Q: What does r²SCAN+U give for K₂SrNpO₄ [P2/m]?
A: The energy above the hull (EAH) is 2 meV atom⁻¹ and the theoretical density is 5.51 g/cm³.